DFT results

- MnInAlS₄ (space group Imma): HSE calculated min. direct gap 1.33 eV
- SrMn₂S₄ (space group Fdd2): r²SCAN calculated min. direct gap 0.85 eV